When C₁₃H₁₅NO₃ [Cc] is calculated with r2SCAN+rVV10, the energy above the ground-state hull is 159 meV/atom, the atomization energy per atom is 4.89 eV atom⁻¹ and the crystallographic density D_x is 1.38 g/cm3.

When Mg8V5O16 [P1] is calculated with r2SCAN+U, the energy above the ground-state hull is 44 meV/atom and the crystallographic density D_x is 3.98 g/cm3.

We ran r²SCAN on Na₃PdRh₃S₈ [R3̄m] and found that its energy above the ground-state hull is 11 meV/atom, its atomization energy per atom is 3.96 eV atom⁻¹ and its crystallographic density D_x is 4.35 g/cm3.

When LaGdO2Br2 [P4mm] is calculated with r2SCAN+rVV10, the energy above the ground-state hull is 18 meV/atom, the atomization energy per atom is 6.12 eV atom⁻¹ and the crystallographic density D_x is 6.55 g/cm3.

We ran r2SCAN+rVV10 on Ca₂AgSbSe₄ [P2/m] and found that its energy above the ground-state hull is 102 meV/atom, its atomization energy per atom is 3.83 eV atom⁻¹, its crystallographic density D_x is 5.22 g/cm3 and its E_form (SOC) is -1.176 eV atom⁻¹.

When Fr₂CdTe₂ [Ibam] is calculated with r2SCAN+rVV10, the energy above the ground-state hull is 0.0 meV/atom, the crystallographic density D_x is 5.80 g/cm3 and the E_form (SOC) is -1.039 eV atom⁻¹.

When CmH₂Br [R3̄m] is calculated with r2SCAN+rVV10, the energy above the ground-state hull is 0.0 meV/atom, the atomization energy per atom is 3.74 eV atom⁻¹, the crystallographic density D_x is 8.27 g/cm3, the total magnetization is 0.00 μB per formula unit and the E_form (SOC) is -1.152 eV atom⁻¹.

We ran r2SCAN+U on CaMn(SeO₄)₂ [R3̄] and found that its energy above the ground-state hull is 125 meV/atom and its crystallographic density D_x is 4.18 g/cm3.